DFT results

monoclinic Cu5F8 (space group C2/m, #12) | r²SCAN | convex hull distance ΔE_hull 122 meV per atom | E_coh 3.61 eV/atom | DOS at the Fermi level 0.58 per eV per atom | Sommerfeld constant without mass enhancement 17.8 mJ/(mol K²) | mass density 4.64 g/cm^3
cubic NiAlAs (space group F-43m, #216) | r²SCAN | convex hull distance ΔE_hull 81 meV per atom | E_coh 4.16 eV/atom | DOS at the Fermi level 0.21 per eV per atom | Sommerfeld constant without mass enhancement 1.47 mJ/(mol K²) | mass density 6.02 g/cm^3
trigonal SrLaNi2As2 (space group P-3m1, #164) | r²SCAN | convex hull distance ΔE_hull 15 meV per atom | E_coh 4.50 eV/atom | DOS at the Fermi level 0.30 per eV per atom | Sommerfeld constant without mass enhancement 4.20 mJ/(mol K²) | mass density 6.49 g/cm^3
orthorhombic La2AuZn3 (space group Pmm2, #25) | r²SCAN | convex hull distance ΔE_hull 15 meV per atom | E_coh 3.16 eV/atom | DOS at the Fermi level 0.83 per eV per atom | Sommerfeld constant without mass enhancement 11.70 mJ/(mol K²) | mass density 8.03 g/cm^3 | formation energy with SOC -0.562 eV/atom
monoclinic PdAu2Bi4 (space group C2/m, #12) | r2SCAN+rVV10 | convex hull distance ΔE_hull 14 meV per atom | E_coh 3.27 eV/atom | DOS at the Fermi level 0.51 per eV per atom | Sommerfeld constant without mass enhancement 8.40 mJ/(mol K²) | mass density 12.35 g/cm^3 | formation energy with SOC -0.058 eV/atom
ScMg5 (space group P4/mmm) | r²SCAN | convex hull distance ΔE_hull 5 meV per atom | E_coh 2.11 eV/atom | DOS at the Fermi level 0.47 per eV per atom | Sommerfeld constant without mass enhancement 6.66 mJ/(mol K²) | mass density 2.02 g/cm^3
tetragonal Ba2CdGa7 (space group P-4m2, #115) | r²SCAN | convex hull distance ΔE_hull 8 meV per atom | E_coh 2.98 eV/atom | DOS at the Fermi level 0.31 per eV per atom | Sommerfeld constant without mass enhancement 7.2 mJ/(mol K²) | mass density 6.32 g/cm^3
rhombohedral CaLaMg2Au4 (space group R-3m, #166) | r²SCAN | convex hull distance ΔE_hull 22 meV per atom | E_coh 3.63 eV/atom | DOS at the Fermi level 0.52 per eV per atom | Sommerfeld constant without mass enhancement 9.92 mJ/(mol K²) | mass density 9.30 g/cm^3 | formation energy with SOC -0.758 eV/atom